{"compound": "ordered AlP0.25As0.25Sb0.5", "space_group": "No. 160", "system": "+1.2% shear strain between [1-100] and [11-20]", "method": "DFT-r2SCAN", "energy relative to the unstrained cell [meV/atom]": 0.475, "shear stress [GPa]": 0.499}